compound & symmetry & theory & result \\
\hline
CBrN & #160 & HSE06+BSE & binding energy E$_{bind}$ of the lowest momentum-direct exciton 2.890 eV; optical gap (lowest bright exciton) 4.107 eV; refractive index at λ = 589 nm from the Bethe–Salpeter equation 1.803 \\
Zr$_2$Ti$_2$N$_3$ & #12 & DFT-r2SCAN & elastic modulus c$_{44}$ 138 GPa; elastic modulus c$_{55}$ 113 GPa; elastic modulus c$_{66}$ 163 GPa; elastic modulus c$_{15}$ 37.1 GPa; elastic modulus c$_{25}$ -13.9 GPa; elastic modulus c$_{35}$ 2.4 GPa \\